DFT results

With r2SCAN, we obtain for V6Ta4GeSi (P-3m1) a unit-cell volume (12 atoms) of 177.3 Å³. Calculations on HfNI (P4/nmm) with r²SCAN+D3(BJ) yield a unit-cell volume (Z = 2) of 130.5 Å³. With r2SCAN, we obtain for PtCa2LaBa (P4/mmm) a unit-cell volume (5 atoms) of 194.9 Å³ and a volume per atom of 38.98 Å³. Calculations on Zn4S2SeTe (Pm) with vdW-DF3-opt1 yield a unit-cell volume of 177.2 Å³ and a number of atoms in the cell of 8.